## Sc3AlN4 [Pm-3m]
PET-MAD-S 1.6 (machine-learned potential) results
unit cell volume: 85.24 Å³
number of formula units Z: 1

## MgZnSi<sub>2</sub>O<sub>6</sub> [P3m1, trigonal]
MACE-MPA-0 (machine-learned potential) results
volume of the unit cell: 98.42 Å³
number of atoms in the cell: 10

## PbLaS2F [P4/nmm]
HSE06 results
cell volume (Z = 2): 243.1 Å³

## K2CuSb [Cmcm]
r2SCAN+rVV10 results
volume of the unit cell (Z = 4): 506.6 Å³